Calculated properties

compound  space group  theory  result
Co4Ga8Y  I4/mmm, No. 139  r2SCAN  volume of the unit cell (26 atoms) 369.2 Å³
CuFe4NiO8  C2/m, No. 12  r2SCAN+U  volume of the unit cell 293.4 Å³; number of formula units Z 2
F2OSb2Sr2Ti2  I4/mmm, No. 139  PBE  volume of the unit cell 360.0 Å³; number of atoms in the cell 18
InPd4Sb  Pnma, No. 62  r2SCAN  volume of the unit cell 412.8 Å³; number of formula units Z 4
rock-salt mercury telluride  -  PET-OMat-S (machine-learned potential)  volume of the unit cell 232.5 Å³; number of atoms in the cell 8
PdRu6Sn4  P3m1, No. 156  MACE-MPA-0 (machine-learned potential)  volume of the unit cell (11 atoms) 188.8 Å³
AsMnSrZn  P4/nmm, No. 129  PBEsol  volume of the unit cell (8 atoms) 165.8 Å³
TiNbMoB6  R3m  r2SCAN  volume of the unit cell (hexagonal axes) 247.1 Å³; number of formula units Z 3
Al2GaN2P  P3m1, No. 156  PBEsol  volume of the unit cell (Z = 1) 79.92 Å³
Ga2LiRh  Fm-3m, No. 225  PET-OMAD-S (machine-learned potential)  volume of the unit cell 214.3 Å³; number of atoms in the cell 16
AlGaIn2S6  P1, No. 1  SevenNet-l3i5 (machine-learned potential)  volume of the unit cell (10 atoms) 255.7 Å³
NbVO5  Pmn21  PET-OMAD-S (machine-learned potential)  volume of the unit cell 181.9 Å³; number of atoms in the cell 14